Computed values

GGA-PBEsol run on Al1 Pd2 Sr1 in Pmmn, no. 59 finished: cell volume = 172.9 Å³, number of atoms in the cell = 8
PET-OMat-S (machine-learned potential) run on Ni2 Pt1 Si3 in P4/mmm, no. 123 finished: conventional cell volume = 74.29 Å³, number of formula units Z = 1, volume per atom = 12.38 Å³
PET-OMat-S+D3(BJ) (machine-learned potential) run on Br3 Cl1 I4 Zr4 in P1, no. 1 finished: conventional cell volume = 339.3 Å³, number of formula units Z = 1
r2SCAN+SOC run on HfTi2N2 in C2/m finished: unit-cell volume = 122.9 Å³, number of atoms in the cell = 10
r²SCAN run on Ba6 Nb5 S17 in P1, no. 1 finished: unit cell volume = 705.3 Å³, number of formula units Z = 1, volume per atom = 25.19 Å³
GGA-PBEsol run on In4AlP3As2 in R3m finished: cell volume (hexagonal axes) = 762.5 Å³, number of formula units Z = 3, volume per atom = 25.42 Å³
Stillinger-Weber (force field) run on ordered Hg0.5Cd0.5S0.5Te0.5 in R3m, no. 160 finished: cell volume (hexagonal axes) = 349.3 Å³, number of atoms in the cell = 12
PET-MAD-S 1.6 (machine-learned potential) run on Ag1 Br1 Cl5 In1 Rb2 in I4mm, no. 107 finished: cell volume (Z = 2) = 581.0 Å³